DFT results

| Compound | Symmetry | Case | Functional | Result | measured |
|---|---|---|---|---|---|
| ScInN2 | P4/mmm | - | PET-OMAD-S (machine-learned potential) | S-wave velocity of the polycrystalline material 4.220 km/s; Debye temperature from elastic constants 609.7 K | - |
| HgZn2S3 | P3m1 | - | DFT-HSE06 | calculated band gap 1.80 eV | - |
| zinc-blende SiGe | - | -1.5% biaxial strain in the (001) plane | CHGNet 0.3.0 (machine-learned potential) | elastic strain energy 1.037 meV/atom; average in-plane normal stress (+ tensile, − compressive) -0.518 GPa | - |
| ZrSeS | P-3m1 | - | r²SCAN+rVV10 | E_form -1.68 eV per atom | - |
| CsCl-type ScRu | - | -2.4% uniaxial strain along [001] | MACE-MPA-0 (machine-learned potential) | elastic strain energy 6.892 meV/atom; uniaxial stress (tension positive) -5.557 GPa | - |
| V2OF2 | P-3m1 | - | r²SCAN+U | largest local moment 2.20 Bohr magnetons; magnetization 0.00 T; lowest energy among non-FM spin configurations, referenced to FM -186 meV per magnetic atom | - |
| BiF3 | Fm-3m | - | DFT-PBE | ρ_calc 9.12 g/cm^3; energy relative to the most stable decomposition products 269 meV/atom; cohesive energy (E_coh) 3.65 eV per atom | density = 8.3 g/cm³ (cubic, 298 K); BiF3 (phase not stated): cohesive energy = 3.47 eV per atom (heats of formation) |
| elpasolite Rb2NaErF6 | - | - | DFT-r2SCAN | ρ_calc 4.66 g/cm^3; energy relative to the most stable decomposition products -6 meV/atom | - |